Calculated properties

Calculations on BaThAs2 (R-3m) with DFT-HSE06 yield a net magnetic moment of 0.00 μB/formula unit. Calculations on orthorhombic K2 Pb2 Se2 Te1 (I212121, #24) with r²SCAN+rVV10 yield a magnetic moment of 0.00 μB/formula unit.